Computed values

α-Mg, under an applied pressure of 0.5 GPa by PBEsol -> lowest optical phonon frequency at Γ (imaginary shown as negative) 128.5 1/cm, isotropically averaged linear thermal expansion coefficient (TEC) at room temperature 21.63 ppm/K, linear thermal expansion coefficient perpendicular to the c axis at room temperature 19.50 ppm/K, Grüneisen γ(300 K) 1.465, Cp at room temperature 24.37 J/(mol K), 298.15 K entropy 31.07 J/(mol K) [expt.: Mg (P63/mmc) at ambient pressure: Grüneisen parameter = 1.51 (298 K, from measured expansion, compressibility, heat capacity), heat capacity = 24.89 J/(mol K) (near room temperature), standard entropy = 7.77 cal/(mol K) (298 K, heat capacity integration); Mg (hcp, P63/mmc) at ambient pressure: linear thermal expansion coefficient = 25 10⁻⁶/K (298 K), linear thermal expansion coefficient = 26.1 10⁻⁶/K (single crystal, in the basal plane, 293 to 373 K, direct dilatometry)]
cubic Li₃Bi by PET-OMAD-S (machine-learned potential) -> lowest optical phonon frequency at Γ (imaginary shown as negative) 164.7 1/cm, isotropically averaged linear thermal expansion coefficient (TEC) at room temperature 38.14 ppm/K, Grüneisen γ(300 K) 1.570, Cp at room temperature 94.32 J/(mol K), 298.15 K entropy 123.20 J/(mol K)